{"compound": "GaIn4N5", "space_group": "R-3m", "method": "hybrid DFT (HSE06)", "cell volume V (hexagonal axes) [Å³]": 355.4, "number of atoms in the cell": 30}
{"compound": "GeO2", "space_group": "P1", "method": "DFT (PBEsol)", "volume of the conventional unit cell (12 atoms) [Å³]": 234.5}
{"compound": "Th2C2Te", "space_group": "C2/c", "method": "DFT (r2SCAN)", "unit cell volume [Å³]": 438.6, "number of formula units Z": 4, "volume per atom [Å³]": 21.93}
{"compound": "BiSrNa", "space_group": "P-62m", "method": "r²SCAN+rVV10", "volume of the unit cell [Å³]": 296.5, "number of formula units Z": 3}
{"compound": "4H-Ge", "method": "MS2", "unit cell volume [Å³]": 183.8, "number of atoms in the cell": 8}
{"compound": "GaZr3C4", "space_group": "Pm-3m", "method": "DFT (r2SCAN)", "unit cell volume [Å³]": 101.6, "number of atoms in the cell": 8}
{"compound": "RuInAs", "space_group": "P-62m", "method": "DFT (LDA)", "volume of the unit cell [Å³]": 153.2, "number of formula units Z": 3, "volume per atom [Å³]": 17.02}
{"compound": "alpha-NaOH", "space_group": "Cmcm", "method": "DFT (PBEsol)", "conventional cell volume [Å³]": 125.8, "number of formula units Z": 4}
{"compound": "WTaNaKO6", "space_group": "P4bm", "method": "DFT (r2SCAN)", "unit cell volume (20 atoms) [Å³]": 243.4}
{"compound": "PbMgSeTe", "space_group": "Pmm2", "method": "DFT (PBEsol)", "unit cell volume [Å³]": 116.7, "number of atoms in the cell": 4}
{"compound": "Sn4HgCd3S4", "space_group": "Cm", "method": "DFT (PBEsol)", "remark": "doubtful: the cells may differ in a second way, such as a distortion that only some of them made, so their differences needn't come from the stated change", "unit-cell volume [Å³]": 580.1, "number of formula units Z": 2}
{"compound": "Al2NiVMn2Ti2", "space_group": "P-4m2", "method": "PET-OMat-S (machine-learned potential)", "remark": "doubtful: it relaxed to a cell whose proportions differ from the given one's by over 8%", "unit cell volume (Z = 1) [Å³]": 108.3}
{"compound": "NiTaZrSi3", "space_group": "Amm2", "method": "hybrid DFT (HSE06)", "unit cell volume (12 atoms) [Å³]": 184.8}
{"compound": "delta′-NbN", "space_group": "P63/mmc", "method": "DFT (r2SCAN)", "conventional cell volume (Z = 2) [Å³]": 42.61, "volume per atom [Å³]": 10.65}
{"compound": "C7H8N4O", "space_group": "P21", "method": "rVV10", "volume of the conventional unit cell (Z = 2) [Å³]": 366.6}
{"compound": "GaNaAs", "space_group": "C2/m", "method": "WC", "unit cell volume [Å³]": 281.2, "number of formula units Z": 4}
{"compound": "In5AsSb4", "space_group": "Cm", "method": "DFT (LDA)", "cell volume V [Å³]": 648.9, "number of formula units Z": 2}
{"compound": "RhAl", "space_group": "I41/amd", "method": "DFT (r2SCAN)", "unit cell volume (Z = 4) [Å³]": 109.8}
{"compound": "NbCuK2S4", "space_group": "Fddd", "method": "B3LYP", "volume of the conventional unit cell [Å³]": 1843, "number of atoms in the cell": 64}
{"compound": "AgCuSe4O10", "space_group": "P-1", "method": "LDA+U", "cell volume [Å³]": 199.4, "number of atoms in the cell": 16}
{"compound": "NbHf5C3", "space_group": "P31m", "method": "SCAN+rVV10", "volume of the conventional unit cell (9 atoms) [Å³]": 140.4, "volume per atom [Å³]": 15.60}
{"compound": "CuAu-ordered InAgSe2", "method": "WC", "unit cell volume [Å³]": 109.0, "number of formula units Z": 1}
{"compound": "TlCu2Se2", "space_group": "I4/mmm", "method": "DFT (r2SCAN)", "volume of the conventional unit cell (10 atoms) [Å³]": 212.6}
{"compound": "AlRuTi", "space_group": "Cmcm", "method": "DFT (r2SCAN)", "volume of the unit cell (12 atoms) [Å³]": 176.0}